compound, space group, case, method, "least vertical distance from the electrons' band to the next, near its edge, in HSE06 [eV]", "least vertical distance from the electrons' band to the next, near its edge, in HSE06, up to 5 eV [eV]"
Sb2Se2S, R-3m, carriers: electrons, HSE, 0.91, 0.91